When Mg15BeSnSi15As24P8 (space group P1) is calculated with r²SCANh, the unit cell volume (64 atoms) is 1444 Å³.

We ran r²SCAN on SrMg3Ga2 intermetallic (space group C2/m) and found that its cell volume (24 atoms) is 578.9 Å³.